First-principles data

Calculations on amorphous Si0.7B0.15La0.15O1.85 with r²SCAN+rVV10 (remark: a learned potential made the glass) yield a vibrational entropy (300 K) of 1.86 k_B per atom and a ZPVE of 101 meV/atom.

Calculations on Al6HfSc (P4/mmm) with r2SCAN yield a formation energy relative to the convex hull of 6 meV/atom, a cohesive energy E_c of 4.45 eV atom⁻¹, a DOS at the Fermi level of 0.28 per eV per atom, a band-structure Sommerfeld coefficient γ_band of 5.36 mJ/(mol K²), a crystal density of 4.74 g/cc and a DFT+SOC formation energy of -0.453 eV atom⁻¹.

Calculations on Cr4Fe (C2/m) with PBEsol+DMFT yield a γ_el of 33.300 mJ/(mol K²).

With r2SCAN, we obtain for AlZnIrTi (F-43m) a C_V,m at 50 K of 25.2 J/(mol K), a C_V,m at 100 K of 54.0 J/(mol K), a C_V,m at 200 K of 82.0 J/(mol K), a C_V,m at 298 K of 90.8 J/(mol K), a C_V,m at 600 K of 97.6 J/(mol K) and a C_V,m at 1000 K of 98.8 J/(mol K).

With r²SCAN+rVV10, we obtain for ZnY2Sb (Amm2) a formation energy relative to the convex hull of 49 meV/atom, a cohesive energy E_c of 4.15 eV atom⁻¹, a DOS at the Fermi level of 0.62 per eV per atom, a band-structure Sommerfeld coefficient γ_band of 5.88 mJ/(mol K²), a crystal density of 6.04 g/cc and a DFT+SOC formation energy of -0.854 eV atom⁻¹.

Calculations on Ga3Fe2La3 (C2/m) with r2SCAN yield a formation energy relative to the convex hull of 170 meV/atom, a cohesive energy E_c of 4.05 eV atom⁻¹, a DOS at the Fermi level of 0.58 per eV per atom, a band-structure Sommerfeld coefficient γ_band of 10.96 mJ/(mol K²) and a crystal density of 6.65 g/cc.

Calculations on AlAm3S6 (Cmc21) with r2SCAN yield a formation energy relative to the convex hull of 0.0 meV/atom, a cohesive energy E_c of 4.64 eV atom⁻¹, a DOS at the Fermi level of 0.40 per eV per atom, a band-structure Sommerfeld coefficient γ_band of 9.3 mJ/(mol K²), a crystal density of 6.52 g/cc and a DFT+SOC formation energy of -1.859 eV atom⁻¹.

With PBEsol+DMFT, we obtain for Pt2Ti2VS10 (P-3m1) (on the lattice of VSn2Pt2S10) a γ_el of 57.41 mJ/(mol K²).

Calculations on Y2Ni3CuSi4 (P-4m2) with r2SCAN yield a formation energy relative to the convex hull of 3 meV/atom, a cohesive energy E_c of 5.29 eV atom⁻¹, a DOS at the Fermi level of 0.35 per eV per atom, a band-structure Sommerfeld coefficient γ_band of 8.4 mJ/(mol K²) and a crystal density of 5.92 g/cc.

Calculations on Ti8CN4 (R-3m) with r2SCAN yield a formation energy relative to the convex hull of 31 meV/atom, a cohesive energy E_c of 6.40 eV atom⁻¹, a DOS at the Fermi level of 0.53 per eV per atom, a band-structure Sommerfeld coefficient γ_band of 16.1 mJ/(mol K²) and a crystal density of 4.94 g/cc.

With PBEsol, harmonic, at constant volume, we obtain for Mg2Sr2Li5O2F9 (P4mm) an isochoric heat capacity at T = 298 K from harmonic lattice dynamics (DFT-PBEsol) of 416 J/(mol K).

Calculations on Ga8Au2Rh (C2/m) with r2SCAN yield a formation energy relative to the convex hull of 99 meV/atom, a cohesive energy E_c of 3.37 eV atom⁻¹, a DOS at the Fermi level of 0.32 per eV per atom, a band-structure Sommerfeld coefficient γ_band of 8.1 mJ/(mol K²), a crystal density of 9.06 g/cc and a DFT+SOC formation energy of -0.202 eV atom⁻¹.

Calculations on Al3Mn2 (P4132) with r2SCAN yield a formation energy relative to the convex hull of 92 meV/atom, a cohesive energy E_c of 3.65 eV atom⁻¹, a DOS at the Fermi level of 0.42 per eV per atom, a band-structure Sommerfeld coefficient γ_band of 4.90 mJ/(mol K²) and a crystal density of 4.54 g/cc.

With r2SCAN, we obtain for Zr2CoSi (P21/m) a formation energy relative to the convex hull of 86 meV/atom, a cohesive energy E_c of 5.80 eV atom⁻¹, a DOS at the Fermi level of 0.87 per eV per atom, a band-structure Sommerfeld coefficient γ_band of 8.20 mJ/(mol K²) and a crystal density of 6.43 g/cc.

Calculations on Cs2S2 (Immm) with r²SCAN+rVV10 yield a C_V,m at 50 K of 56.4 J/(mol K), a C_V,m at 100 K of 79.2 J/(mol K), a C_V,m at 200 K of 91.2 J/(mol K), a C_V,m at 298 K of 95.2 J/(mol K), a C_V,m at 600 K of 98.4 J/(mol K) and a C_V,m at 1000 K of 99.2 J/(mol K).

With r2SCAN, we obtain for Ti5CuZn4 (Pmma) a formation energy relative to the convex hull of 31 meV/atom, a cohesive energy E_c of 3.53 eV atom⁻¹, a DOS at the Fermi level of 0.64 per eV per atom, a band-structure Sommerfeld coefficient γ_band of 15.1 mJ/(mol K²) and a crystal density of 6.16 g/cc.

With r2SCAN, we obtain for MoV2Nb3 (Cmmm) a formation energy relative to the convex hull of 55 meV/atom, a cohesive energy E_c of 5.74 eV atom⁻¹, a DOS at the Fermi level of 0.88 per eV per atom, a band-structure Sommerfeld coefficient γ_band of 12.42 mJ/(mol K²) and a crystal density of 8.08 g/cc.

Calculations on LaPtCuGe2 (P4/nmm) with r2SCAN yield a formation energy relative to the convex hull of 0.0 meV/atom, a cohesive energy E_c of 5.08 eV atom⁻¹, a DOS at the Fermi level of 0.36 per eV per atom, a band-structure Sommerfeld coefficient γ_band of 4.30 mJ/(mol K²), a crystal density of 9.52 g/cc and a DFT+SOC formation energy of -0.820 eV atom⁻¹.

With r2SCAN, we obtain for Pd14GaTe (Amm2) a formation energy relative to the convex hull of 86 meV/atom, a cohesive energy E_c of 4.03 eV atom⁻¹, a DOS at the Fermi level of 1.02 per eV per atom, a band-structure Sommerfeld coefficient γ_band of 38.4 mJ/(mol K²), a crystal density of 11.41 g/cc and a DFT+SOC formation energy of -0.121 eV atom⁻¹.

Calculations on L12 Pd3Mn with r2SCAN yield a formation energy relative to the convex hull of 0.0 meV/atom, a cohesive energy E_c of 4.24 eV atom⁻¹, a DOS at the Fermi level of 0.79 per eV per atom, a band-structure Sommerfeld coefficient γ_band of 7.44 mJ/(mol K²) and a crystal density of 10.46 g/cc.

With r2SCAN, we obtain for In2AuNi2 (P4/mbm) a formation energy relative to the convex hull of 73 meV/atom, a cohesive energy E_c of 3.63 eV atom⁻¹, a DOS at the Fermi level of 0.51 per eV per atom, a band-structure Sommerfeld coefficient γ_band of 6.05 mJ/(mol K²), a crystal density of 11.28 g/cc and a DFT+SOC formation energy of -0.130 eV atom⁻¹.

Calculations on AgSb5O13 (Cmcm) with r2SCAN yield an entropy of lattice vibrations at 50 K of 32 J/(mol K), an entropy of lattice vibrations at 100 K of 101 J/(mol K), an entropy of lattice vibrations at 200 K of 243 J/(mol K), an entropy of lattice vibrations at 298 K of 369 J/(mol K), an entropy of lattice vibrations at 600 K of 646 J/(mol K) and an entropy of lattice vibrations at 1000 K of 874 J/(mol K).

Calculations on Pt2PdSb2 (R-3m) with PBEsol+DMFT yield a γ_el of 4.285 mJ/(mol K²).

Calculations on Ga3PdMg4 (P4/mmm) with r2SCAN yield a formation energy relative to the convex hull of 63 meV/atom, a cohesive energy E_c of 2.71 eV atom⁻¹, a DOS at the Fermi level of 0.34 per eV per atom, a band-structure Sommerfeld coefficient γ_band of 6.32 mJ/(mol K²) and a crystal density of 4.86 g/cc.